{"compound": "Ca2CuAu2", "space_group": "Immm", "method": "DFT-r2SCAN", "size of the Cu NMR quadrupolar coupling CQ [MHz]": 28.4, "highest Cu NQR frequency [MHz]": 14.2}
{"compound": "BaZnF4", "space_group": "Cmc21", "method": "DFT-r2SCAN", "size of the Zn NMR quadrupolar coupling CQ [MHz]": 10.6, "highest Zn NQR frequency [MHz]": 3.03}
{"compound": "BaMg2(BO3)2", "space_group": "P-1", "method": "DFT-r2SCAN", "size of the Mg NMR quadrupolar coupling CQ [MHz]": 8.84, "highest Mg NQR frequency [MHz]": 2.42, "zz component of the B electric-field-gradient tensor in its principal axis system [×10²¹ V/m²]": 2.72, "ηQ(B)": 0.24, "size of the B NMR quadrupolar coupling CQ [MHz]": 2.67, "highest B NQR frequency [MHz]": 1.35}
{"compound": "BaCo2N2", "space_group": "I4/mcm, tetragonal", "method": "DFT-r2SCAN", "size of the Co NMR quadrupolar coupling CQ [MHz]": 35.9, "highest Co NQR frequency [MHz]": 7.57, "zz component of the N electric-field-gradient tensor in its principal axis system [×10²¹ V/m²]": 2.73, "ηQ(N)": 0.97, "size of the N NMR quadrupolar coupling CQ [MHz]": 1.35, "highest N NQR frequency [MHz]": 1.34}